Pu(NO2)3 (R3m) by r2SCAN+U => distance to the convex hull 227 meV/atom, ρ 5.03 g cm⁻³
CH2HgN5 (P21/c) by r2SCAN+rVV10 => distance to the convex hull 256 meV/atom, cohesive energy of the solid 4.01 eV atom⁻¹, ρ 4.47 g cm⁻³, spin-orbit-corrected formation energy per atom 0.112 eV atom⁻¹
CsK4Br5 (Immm) by r2SCAN+rVV10 => distance to the convex hull 24 meV/atom, cohesive energy of the solid 3.16 eV atom⁻¹, ρ 3.05 g cm⁻³
EuTmCuS3 (Cmcm) by r²SCAN (remark: 4f levels left out) => distance to the convex hull 0.0 meV/atom, ρ 6.42 g cm⁻³, net moment μ_net not counting the thulium 4f electrons 7 μB per formula unit
Cs3LiP2O7 (C2221) by r²SCAN => distance to the convex hull 0.0 meV/atom, cohesive energy of the solid 4.79 eV atom⁻¹, ρ 4.12 g cm⁻³
KPrTe2 (R-3m) by r2SCAN+rVV10 (remark: 4f levels left out) => distance to the convex hull 0.0 meV/atom, ρ 4.83 g cm⁻³, spin-orbit-corrected formation energy per atom -1.661 eV atom⁻¹
RbAgMnTe2 (Cmme) by r2SCAN+rVV10 => distance to the convex hull 41 meV/atom, cohesive energy of the solid 3.18 eV atom⁻¹, ρ 5.22 g cm⁻³, spin-orbit-corrected formation energy per atom -0.680 eV atom⁻¹
Y4Ti2Nb2O15 (Imm2) by r²SCAN => distance to the convex hull 66 meV/atom, cohesive energy of the solid 7.02 eV atom⁻¹, ρ 5.48 g cm⁻³
C11H18N8O3 (Pmn21) by r2SCAN+rVV10 => distance to the convex hull 86 meV/atom, cohesive energy of the solid 4.68 eV atom⁻¹, ρ 1.43 g cm⁻³
YWN3 (Cmcm) by r²SCAN => distance to the convex hull 28 meV/atom, cohesive energy of the solid 6.49 eV atom⁻¹, ρ 7.67 g cm⁻³, spin-orbit-corrected formation energy per atom -1.183 eV atom⁻¹
EuIBr (Pnma) by r2SCAN+rVV10 => distance to the convex hull 0.0 meV/atom, cohesive energy of the solid 3.90 eV atom⁻¹, ρ 6.22 g cm⁻³, spin-orbit-corrected formation energy per atom -2.106 eV atom⁻¹
SrMnCr2O8 (P-3m1) by r2SCAN+U => distance to the convex hull 65 meV/atom, ρ 3.48 g cm⁻³
Mn3Am2Sb4S12 (C2/m) by r²SCAN (remark: One compound that might be among its lowest competing phases, Am6Sb6S17 (structure by analogy, space group P2_12_12_1, with 116 atoms in its primitive cell), went uncalculated, so the energy above the hull may be too low) => distance to the convex hull 17 meV/atom
FeAl2I8 (C2/m) by r2SCAN+U+rVV10 => distance to the convex hull 0.0 meV/atom, ρ 4.41 g cm⁻³, spin-orbit-corrected formation energy per atom -0.639 eV atom⁻¹
Cs3CeU2Te6 (C2/m) by r2SCAN+rVV10 => distance to the convex hull 0.0 meV/atom, cohesive energy of the solid 4.21 eV atom⁻¹, ρ 5.91 g cm⁻³, spin-orbit-corrected formation energy per atom -1.374 eV atom⁻¹
Cs2PCl7 (Fm-3m) by r2SCAN+rVV10 => distance to the convex hull 31 meV/atom, cohesive energy of the solid 2.84 eV atom⁻¹, ρ 3.20 g cm⁻³